Within r²SCAN, Hf2PdH2 [I4/mmm] is found to have a net magnetic moment of 0.00 μB/formula unit.

LiBi2SbO6 [R3, #146] was studied in HSE06, where its net magnetic moment equals 0.00 μB/formula unit.

MgSnSb2 [I41/amd] was studied in r2SCAN+rVV10, where its net magnetic moment equals 0.00 μB/formula unit.

Within r²SCAN, BaRh2B2 [Fddd, #70] is found to have a net magnetic moment of 0.00 μB/formula unit.

RbCoO2 [C2, #5] was studied in r2SCAN+U, where its net magnetic moment equals 0.00 μB/formula unit.

Within r²SCAN, FeNi2Sb [Fm-3m] (remark: not the ground state) is found to have a net magnetic moment of 3.62 μB/formula unit.

BeHfTe3 [Cmc21] was studied in HSE06+D3, where its net magnetic moment equals 0.00 μB/formula unit.

Mg7Bi [P-3m1, #164] was studied in r²SCAN, where its net magnetic moment equals 0.00 μB/formula unit.